Simulation summary

AMSET without the carriers' screening of phonons (r2SCAN's bands fitted to HSE06's, with spin-orbit coupling) run on Te8Se in C2, temperature: 300, bands: hse06, carriers: holes, doping: 19 finished: fraction of hole scattering due to polar phonons in the pure crystal at room temperature = 56 %, Fröhlich scattering rate for holes in the pristine material at room temperature = 20.0 per ps, AMSET-predicted p-type electrical conductivity at a carrier density of 10¹⁹ cm⁻³ and T = 300 K = 186 S/cm, Seebeck coefficient calculated with AMSET at room temperature and a hole concentration of 10¹⁹ cm⁻³ = 237 μV/K
AMSET (r2SCAN's bands fitted to HSE06's, with spin-orbit coupling) run on MgCd2O3 in Cmc21 finished: fraction of hole scattering due to polar phonons in the pure crystal at room temperature = 57 %, best-to-worst-axis S²σ ratio at room temperature from AMSET, at the hole concentration that maximises the best-axis S²σ = 1.3, peak thermoelectric power factor (PF) for holes along the most favorable axis calculated with AMSET at room temperature = 17.1 μW/(cm K²), AMSET-predicted p-type electrical conductivity at a carrier density of 10¹⁹ cm⁻³ and T = 300 K = 7 S/cm, μp from AMSET at room temperature and 10¹⁹ holes/cm³ = 4 cm2/V·s
r2SCAN run on 3R-BN, temperature: 300, carriers: holes, doping: 19 finished: fraction of hole scattering due to polar phonons in the pure crystal at room temperature = 5 %, Fröhlich scattering rate for holes in the pristine material at room temperature = 1.8 per ps, DP constant for holes = 2.5 eV, optical dielectric constant (AMSET input) = 3.7, relative permittivity εr (static, AMSET input) = 5.0